Calculated properties

With r2SCAN, we obtain for Ni2InSb (P-6m2, No. 187) a unit cell volume (Z = 1) of 68.28 Å³.

Calculations on NiRu3Si8 (Pm-3m, No. 221) with PBE yield a unit cell volume of 176.6 Å³ and a number of formula units Z of 1.